Computed values

r2SCAN with HSE06 band edges gives a N vacancy defect (VN) in K-phase YSiO2N (C2/c, #15) (8f site, fractional coordinates 0.1, 0.34, 0.12) (remark: further charges may be stable; By its imaginary polar vibration the perfect crystal would distort at 0 K, and these numbers are for the undistorted form) a (3+/+) level relative to the valence band maximum of 1.41 eV, a (3+/+) level's depth below the conduction band minimum of 4.36 eV, a (+/−) level relative to the valence band maximum of 4.72 eV and a (+/−) level's depth below the conduction band minimum of 1.04 eV. r²SCAN gives Na3BiSc2Se6 (C2/m, #12) a 6s orbital population per Bi atom (occupied states) of 2.0, an occupied Bi 6s band center relative to the valence band maximum of -9.82 eV, a 6p orbital population per Bi atom (occupied states) of 2.2, a 3d orbital population per Sc atom (occupied states) of 1.6, a 4p orbital population per Se atom (occupied states) of 4.9 and an occupied Se 4p band center relative to the valence band maximum of -1.85 eV. r²SCAN predicts that Pt9AgGa2 (P4/mmm, #123) has a 4p orbital population per Ga atom (occupied states) of 2.1 and a band center ε_4p − EF of occupied Ga states of -5.04 eV. r²SCAN gives CsKPdH2 (I4mm, #107) an electron band mass of 0.44 mₑ. OFR2 predicts that UCo2 (Fd-3m, #227) has a net magnetization of 0.00 μ_B/atom. r²SCAN gives Ca2GeN2 (Cmce, #64) an unscreened plasma frequency of 0.79 eV, a vF,rms of 3.51 ×10⁵ m/s, a ρ·λ of 300 ×10⁻¹⁶ Ω m², a minimum plasma frequency of 0.27 eV, a largest intraband plasma frequency of 1.17 eV and a resistivity–mean free path product along the best axis of 147 ×10⁻¹⁶ Ω m². r²SCAN gives SnGe3 (P-4m2, #115) a net magnetization of 0.00 μ_B/atom. r2SCAN+rVV10 predicts that Ca4SnTe5 (I4/mmm) has a valence-band hole effective mass within the ab plane of 0.076 mₑ.